Calculated properties

PBEsol gives tetragonal RhCu₃Pd₂ (No. 123) (remark: doubtful; another spin order may be lower) a total magnetic moment of 0.52 μB/formula unit.
r²SCAN gives cubic La₄Mg₃FeNi₁₆ (No. 215) a net moment per formula unit of 6.98 μB.
r²SCAN gives cubic Sr₆ZrO₈ (No. 225) a magnetic moment of 0.00 μB per formula unit.
r²SCAN gives cubic Na₃TeF (No. 221) a total spin moment of 0.00 μB per formula unit.
r²SCAN+U+rVV10 predicts that monoclinic Ti₂O₃ (No. 15) (remark: the magnetic order is undecided) has a magnetic moment of 0.00 μB per formula unit.
r²SCAN predicts that orthorhombic U₂MoWB₈ (No. 38) (remark: doubtful; another spin order may be lower) has a magnetic moment of 3.68 μB/formula unit.
HSE06 predicts that orthorhombic CaTaF₇ (No. 59) has a total magnetic moment per formula unit of 0.00 Bohr magnetons.
r²SCAN+U predicts that rhombohedral Sc₃WO₆ (No. 155) has a net magnetic moment of 0.00 μB/formula unit.
r²SCAN+rVV10 predicts that Cs2Na2B10O17 (C2/c) has a total magnetic moment per formula unit of 0.00 Bohr magnetons.
r²SCAN predicts that rhombohedral InF₃ (No. 167) has a magnetic moment of 0.00 μB per formula unit.
PBE predicts that cubic FeCoTi₂ (No. 225) has a total spin moment per formula unit of 0.91 μB.
HSE06 gives hexagonal FeIn₂AlO₆ (No. 187) a magnetic moment per formula unit of 0.00 μB.
HSE06 gives orthorhombic Ca₃Mo₂O₇ (No. 36) a total magnetic moment of 0.00 μB/formula unit.
LDA predicts that cubic FeIrRhGe (No. 216) (remark: another spin order may be lower) has a total spin moment of 3.57 μB/formula unit.
r²SCAN gives cubic W₃Co₂Si (No. 227) (remark: the magnetic order is undecided) a net moment per formula unit of 3.04 μB.
r²SCAN gives rhombohedral MgSiF₆ (No. 148) a magnetic moment of 0.00 μB per formula unit.
r²SCAN gives orthorhombic La₂YNi (No. 62) a magnetic moment of 0.3 μB per formula unit.
r²SCAN gives monoclinic Li₂GeWO₆ (No. 5) a magnetic moment per formula unit of 0.00 μB.
r²SCAN gives cubic Hf₆Cu₇Zn₁₆ (No. 225) a total spin moment of 0.00 μB per formula unit.
r²SCAN predicts that tetragonal Tl₄BaSI₄ (No. 87) has a total spin moment of 0.00 μB per formula unit.
vdW-DF3-opt2 predicts that rhombohedral Bi₃InTe₄ (No. 166) has a net moment per formula unit of 0.00 μB.
vdW-DF predicts that rhombohedral CrCo₃ (No. 166) (remark: another spin order may be lower) has a total spin moment of 3.43 μB per formula unit.
r²SCAN+rVV10 gives MnPt7Si2 (I4/mmm) (remark: not the ground state) a net magnetic moment of 4.48 μB per formula unit.
r²SCAN gives trigonal MnNiAs₂ (No. 164) (remark: not the ground state) a total spin moment of 2.72 μB per formula unit.
r²SCANh predicts that monoclinic Li₂NiBr₅ (No. 8) has a net moment of 0.00 μB/formula unit.
r²SCAN predicts that triclinic Ba₁₀CaY₄Cu₁₅O₃₅ (No. 2) has a net magnetic moment of 0.00 μB per formula unit.
WC predicts that hexagonal Mn₃Pd₃AsP₂ (No. 174) (remark: another spin order may be lower) has a magnetic moment per formula unit of 10.40 μB.
r²SCAN+rVV10 predicts that tetragonal XeF₂ (No. 139) has a total magnetic moment per formula unit of 0.00 Bohr magnetons.
optB86b-vdW gives Cr2CoGa (Fm-3m) (remark: another spin order may be lower) a magnetic moment of 5.41 μB/formula unit.
r²SCAN gives tetragonal Zr₂NiOsSb₂ (No. 115) a total magnetic moment of 0.00 μB per formula unit.
r²SCAN gives Lu2MoO6 (C2/c) a total spin moment of 0.00 μB per formula unit.
PBEsol+D3(BJ) gives UPdSb2 (P4/nmm) a total magnetic moment of 0.00 μB/formula unit.